Simulation summary

formula & space group & functional & shallow-acceptor binding energy (hydrogenic effective-mass model) [meV] & a$_B$* of a hydrogen-like acceptor [Å] & effective static dielectric constant seen by a point charge \\
\hline
lithium tantalum oxide (LiTaO$_2$) & P6$_3$/mmc & r²SCAN & 65.9 & 8.1 & 13.6 \\